{"compound": "gadolinium nickel carbide (Gd4Ni13C4)", "space_group": "Cmmm", "method": "PBE+U", "unit-cell volume [Å³]": 551.0, "number of atoms in the cell": 42, "volume per atom [Å³]": 13.12}
{"compound": "cadmium tungsten niobium nitride (Cd2WNbN4)", "space_group": "P-6m2", "method": "MS-B86bl", "unit-cell volume (Z = 1) [Å³]": 94.44, "volume per atom [Å³]": 11.80}
{"compound": "Ti3VNi12 intermetallic", "space_group": "P4/mmm", "method": "r2SCAN", "unit-cell volume [Å³]": 181.0, "number of atoms in the cell": 16}
{"compound": "TiTa", "space_group": "R-3m", "method": "PBEsol", "unit-cell volume (hexagonal axes, 6 atoms) [Å³]": 104.6, "volume per atom [Å³]": 17.43}
{"compound": "Bi2PoTe2", "space_group": "C2/m", "method": "r2SCAN+rVV10", "unit-cell volume [Å³]": 710.4, "number of atoms in the cell": 20, "volume per atom [Å³]": 35.52}
{"compound": "C10H10Cl2ZnN6O2", "space_group": "P-1", "method": "r2SCAN+D3(BJ)-ATM", "unit-cell volume (Z = 1) [Å³]": 315.4}
{"compound": "KMgBi", "space_group": "P4/nmm", "method": "LDA", "unit-cell volume [Å³]": 189.0, "number of formula units Z": 2, "volume per atom [Å³]": 31.50}
{"compound": "RbCN", "space_group": "R3m", "method": "HSE06", "unit-cell volume (hexagonal axes) [Å³]": 203.3, "number of atoms in the cell": 9, "volume per atom [Å³]": 22.59}
{"compound": "C15H14O3", "space_group": "Pc", "method": "r2SCAN+rVV10", "unit-cell volume [Å³]": 560.0, "number of atoms in the cell": 64}
{"compound": "HgCd3S2Te2", "space_group": "P3m1", "method": "LDA", "unit-cell volume [Å³]": 231.2, "number of formula units Z": 1}
{"compound": "Ga2AlPAs2", "space_group": "I-4m2", "method": "LDA", "unit-cell volume [Å³]": 259.7, "number of formula units Z": 2, "volume per atom [Å³]": 21.64}
{"compound": "Sr2Ga2F10·H2O", "space_group": "Cmce", "method": "r2SCAN", "unit-cell volume [Å³]": 1631, "number of formula units Z": 8}